Compound	Space group	Functional	Unit cell volume (Z = 2) [Å³]
Li2ZnGeS2Se2	C2	optB88-vdW	348.1